{"compound": "SrMnIrP2", "space_group": "I-4m2", "method": "PBEsol", "unit cell volume (10 atoms) [Å³]": 173.2}
{"compound": "copper", "space_group": "Fm-3m", "method": "revTPSS", "unit cell volume [Å³]": 44.82, "number of atoms in the cell": 4}
{"compound": "BaAg2SnS4", "space_group": "I222", "method": "rev-vdW-DF2", "unit cell volume [Å³]": 399.5, "number of formula units Z": 2, "volume per atom [Å³]": 24.97}
{"compound": "orthorhombic potassium niobium oxide", "method": "MACE-MPA-0 (machine-learned potential)", "conventional cell volume (Z = 2) [Å³]": 137.5}
{"compound": "Na2Y2CdTe5", "space_group": "P3m1", "method": "r²SCAN+rVV10", "volume of the unit cell [Å³]": 318.9, "number of formula units Z": 1}
{"compound": "LiHo(CN2)2", "space_group": "Pnnm", "method": "r²SCAN+rVV10", "unit cell volume (Z = 2) [Å³]": 201.3}
{"compound": "Y3Au3Sb4", "space_group": "I-43d", "method": "r2SCAN", "unit cell volume (Z = 4) [Å³]": 972.4, "volume per atom [Å³]": 24.31}
{"compound": "Ba2Zn3TlSn4", "space_group": "P-4m2", "method": "PBEsol", "conventional cell volume [Å³]": 263.4, "number of formula units Z": 1, "volume per atom [Å³]": 26.34}
{"compound": "Ti2AgZn", "space_group": "P4/mmm", "method": "PBEsol", "cell volume (Z = 1) [Å³]": 62.36}
{"compound": "KMg2Cd2As3", "space_group": "R-3m", "method": "r2SCAN", "volume of the unit cell (hexagonal axes) [Å³]": 616.3, "number of atoms in the cell": 24, "volume per atom [Å³]": 25.68}
{"compound": "AlBAs2", "space_group": "R3m", "method": "PET-OMAD-S (machine-learned potential)", "unit-cell volume (hexagonal axes) [Å³]": 217.9, "number of formula units Z": 3}
{"compound": "Li2MnBr4", "space_group": "Cmmm", "method": "r²SCAN+U", "volume of the unit cell (Z = 2) [Å³]": 335.2}